Simulation summary

crystal, space group, case, functional, remark, result
Ag2SeO3, No. 14, "substitutional N on the O site (N_O), Wyckoff 4e, x = 0.31, y = 0.22, z = 0.81, equilibrated with the competing phases the compound would decompose into", r2SCAN with HSE06 band edges, -, formation energy at the VBM for charge state -1 5.15 eV
Pb(OH)I, No. 62, "substitutional C on the O site (C_O), at the chemical potentials of the host's decomposition phases", r2SCAN with HSE06 band edges, -, formation energy at the VBM for charge state +2 1.87 eV; formation energy at the VBM for charge state +1 3.42 eV; formation energy at the VBM for charge state 0 5.24 eV; formation energy at the VBM for charge state -1 7.05 eV
Cd3BeS4, No. 121, "vacant Be site (Va_Be), at the defect's most favorable μ limit", r2SCAN with HSE06 band edges, further charges may be stable, formation energy at the VBM for charge state +4 1.28 eV; formation energy at the VBM for charge state +3 1.17 eV; formation energy at the VBM for charge state +2 1.07 eV; formation energy at the VBM for charge state 0 2.29 eV; formation energy at the VBM for charge state -1 3.34 eV; formation energy at the VBM for charge state -2 4.67 eV
HgBeSe2, Pna21, "Se vacancy, site 4a at 0.11 0.15 0.6, in the growth that favours it most", r2SCAN with HSE06 band edges, -, formation energy at the VBM for charge state +2 0.02 eV; formation energy at the VBM for charge state 0 1.48 eV; formation energy at the VBM for charge state -1 3.25 eV; formation energy at the VBM for charge state -2 4.79 eV